Computed values

* beta-Ga2O3 (space group C2/m), at 600 K: r2SCAN meta-GGA lattice thermal conductivity (a) 6.2 W/(m K), lattice thermal conductivity (b) 10 W/(m K), lattice thermal conductivity (c) 7.6 W/(m K)
* MnGa2Te3S (space group P1), at 600 K: r2SCAN+rVV10 lattice thermal conductivity (a) 2.1 W/(m K), lattice thermal conductivity (b) 2.1 W/(m K), lattice thermal conductivity (c) 2.6 W/(m K)
* SiS2 (space group P21/c), at 300 K: r2SCAN+rVV10 lattice thermal conductivity (a) 1.5 W/(m K), lattice thermal conductivity (b) 4.8 W/(m K), lattice thermal conductivity (c) 8.1 W/(m K)
* europium oxyfluoride (space group R-3m), T/K = 600: r2SCAN meta-GGA lattice thermal conductivity (a) 4.5 W/(m K), lattice thermal conductivity (b) 4.5 W/(m K), lattice thermal conductivity (c) 3.1 W/(m K)
* Ba2PdP2O8 (space group C2/m), T/K = 600: r2SCAN meta-GGA lattice thermal conductivity (a) 1.7 W/(m K), lattice thermal conductivity (b) 2.5 W/(m K), lattice thermal conductivity (c) 1.5 W/(m K)
* VSiO3 (space group C2/c), T/K = 600: r2SCAN+U lattice thermal conductivity 9.3 W/(m K), isotopically pure lattice thermal conductivity 9.3 W/(m K), lattice thermal conductivity in 100 nm grains 6.5 W/(m K), lattice thermal diffusivity 2.7 mm²/s, isochoric heat capacity 3.44 MJ/(m³ K), heat capacity weighted anharmonic linewidth percent of frequency 1.7
* PbUO4 (space group Pbcm), at 300 K: r2SCAN meta-GGA lattice thermal conductivity 1.6 W/(m K), isotopically pure lattice thermal conductivity 1.6 W/(m K), lattice thermal conductivity in 100 nm grains 1.5 W/(m K), lattice thermal diffusivity 0.69 mm²/s, isochoric heat capacity 2.29 MJ/(m³ K), heat capacity weighted anharmonic linewidth percent of frequency 4.4
* nickel iron rhodium oxide (Ni2FeRhO6) (space group R3), T/K = 600: r2SCAN+U lattice thermal conductivity (a) 6.1 W/(m K), lattice thermal conductivity (b) 6.1 W/(m K), lattice thermal conductivity (c) 6.0 W/(m K)
* boron phosphide (space group R-3m), T/K = 300: r2SCAN meta-GGA lattice thermal conductivity 360 W/(m K), isotopically pure lattice thermal conductivity 400 W/(m K), lattice thermal conductivity in 100 nm grains 94 W/(m K), lattice thermal diffusivity 170 mm²/s, isochoric heat capacity 2.10 MJ/(m³ K), heat capacity weighted anharmonic linewidth percent of frequency 0.13; vs experimental value: BP (zincblende, F-43m): thermal conductivity = 4.6 W/(cm K)
* Bi2HoO4Cl (space group P4/mmm), T/K = 600: r2SCAN meta-GGA lattice thermal conductivity (a) 4.5 W/(m K), lattice thermal conductivity (b) 4.5 W/(m K), lattice thermal conductivity (c) 0.68 W/(m K)
* SrCuSbOSe2 (space group P21/m), at 300 K: r2SCAN meta-GGA lattice thermal conductivity (a) 0.92 W/(m K), lattice thermal conductivity (b) 1.4 W/(m K), lattice thermal conductivity (c) 0.75 W/(m K)
* Ag4GeP10 (space group R3m), at 300 K: r2SCAN meta-GGA (remark: metallic, and in good metals electrons carry most of the heat; the lattice part leaves out scattering by electrons, so may be too high) lattice thermal conductivity 2.0 W/(m K), isotopically pure lattice thermal conductivity 2.0 W/(m K), lattice thermal conductivity in 100 nm grains 1.2 W/(m K), lattice thermal diffusivity 1.1 mm²/s, isochoric heat capacity 1.83 MJ/(m³ K), heat capacity weighted anharmonic linewidth percent of frequency 2.8